DFT results

Q: What does DFT (r2SCAN) give for Ba2Au3As (Fmmm)?
A: The E above hull is 38 meV atom⁻¹, the atomisation energy per atom is 3.78 eV per atom, the total DOS at the Fermi energy is 0.31 per eV per atom, the unenhanced Sommerfeld coefficient γ is 4.38 mJ/(mol K²), the density is 9.26 g/cm^3 and the SOC-corrected formation energy is -0.908 eV per atom.

Task: estimate the DFT (r2SCAN) result for Sc6AsO12 (R-3).
Answer: E above hull 63 meV atom⁻¹, atomisation energy per atom 6.47 eV per atom, total DOS at the Fermi energy 0.40 per eV per atom, unenhanced Sommerfeld coefficient γ 18.1 mJ/(mol K²) and density 4.31 g/cm^3

Task: estimate the DFT (r2SCAN) result for MnAuGa (P-6m2).
Answer: E above hull 41 meV atom⁻¹, atomisation energy per atom 3.41 eV per atom, total DOS at the Fermi energy 0.33 per eV per atom, unenhanced Sommerfeld coefficient γ 2.34 mJ/(mol K²), density 10.78 g/cm^3 and SOC-corrected formation energy -0.261 eV per atom

Q: What does r²SCAN+rVV10 give for Cs2PdH4 (P42/mnm)?
A: The isochoric molar heat capacity at 50 K is 57.4 J/(mol K), the isochoric molar heat capacity at 100 K is 71.4 J/(mol K), the isochoric molar heat capacity at 200 K is 89.6 J/(mol K), the isochoric molar heat capacity at 298 K is 105.7 J/(mol K), the isochoric molar heat capacity at 600 K is 138.6 J/(mol K) and the isochoric molar heat capacity at 1000 K is 156.8 J/(mol K).